DFT results

We ran SevenNet-0 (machine-learned potential) on CaBa2H6 (space group P-3m1, No. 164) and found that its unit cell volume is 149.0 Å³ and its number of formula units Z is 1.

When Ni26Co5Si12 (space group P321, No. 150) is calculated with r²SCAN, the volume of the conventional unit cell (43 atoms) is 459.7 Å³.

We ran LDA on Pt2Ge5 (space group C2/c, No. 15) and found that its unit cell volume (28 atoms) is 480.5 Å³.

We ran LDA on Sn3Ge2 (space group R-3m, No. 166) and found that its volume of the unit cell (hexagonal axes) is 346.7 Å³ and its number of formula units Z is 3.

When Bi2Sb2STe5 (space group P1, No. 1) is calculated with PBEsol+D3(BJ), the volume of the conventional unit cell is 304.3 Å³ and the number of formula units Z is 1.

We ran GGA-PBEsol on CdTi2 (space group P6_3/mmc, No. 194) and found that its cell volume V is 106.7 Å³, its number of atoms in the cell is 6 and its volume per atom is 17.78 Å³.

When Fe5RhPt2 (space group I4/mmm) is calculated with MACE-MPA-0 (machine-learned potential), the unit-cell volume (16 atoms) is 215.4 Å³ and the volume per atom is 13.47 Å³.

When Ni6CoFe (space group P4/mmm, No. 123) is calculated with MACE-MPA-0 (machine-learned potential), the volume of the conventional unit cell (8 atoms) is 88.58 Å³.

When ZrHf3Se8 (space group C2/m, No. 12) is calculated with GGA-PBE, the unit cell volume is 606.3 Å³ and the number of formula units Z is 2.

We ran BEEF-vdW on LuInV2O8 (space group I-4) and found that its cell volume V (Z = 2) is 280.6 Å³.

We ran r²SCAN on KAlAs2S5 (space group P1) and found that its conventional cell volume (Z = 1) is 231.8 Å³.

When sillenite-type bismuth silicon oxide is calculated with r2SCANh, the cell volume V is 1038 Å³ and the number of atoms in the cell is 66.

When HfSi3C2Ge2 (space group P3m1) is calculated with LDA, the cell volume V is 117.6 Å³ and the number of atoms in the cell is 8.

We ran GGA-PBEsol on Pt2SrSiGe (space group I4mm, No. 107) and found that its volume of the conventional unit cell (10 atoms) is 188.6 Å³.

When BaGa2Al4 (space group Cmmm) is calculated with HSE, the unit cell volume (14 atoms) is 296.6 Å³.

We ran GGA-PBEsol on cotunnite-type PbBr2 (space group Pnma) and found that its unit cell volume is 357.7 Å³ and its number of atoms in the cell is 12.

When AuIn2 (space group Pnma) is calculated with PET-MAD-S 1.6 (machine-learned potential), the cell volume (12 atoms) is 270.4 Å³ and the volume per atom is 22.53 Å³.

We ran r2SCAN+U on zircon-type CrTmO4 and found that its volume of the unit cell is 303.6 Å³ and its number of formula units Z is 4.

When Eu2HI2F (space group P-4m2) is calculated with r2SCAN+rVV10, the cell volume V is 151.3 Å³ and the number of atoms in the cell is 6.

We ran GGA-PBEsol on tin carbide (space group P6_3mc, No. 186) and found that its cell volume is 127.4 Å³ and its number of atoms in the cell is 8.

We ran SevenNet-l3i5 (machine-learned potential) on C15 Zn2Mg and found that its cell volume V is 404.6 Å³ and its number of atoms in the cell is 24.

We ran r²SCAN on CaNb6Ga (space group Pmma) and found that its unit cell volume (80 atoms) is 1590 Å³.

We ran r²SCAN on Pb4Rb3F12 (space group Im-3, No. 204) and found that its unit cell volume (38 atoms) is 816.2 Å³.

We ran GGA-PBEsol on TiGeSi2O8 (space group Pm, No. 6) and found that its volume of the unit cell is 106.4 Å³ and its number of atoms in the cell is 12.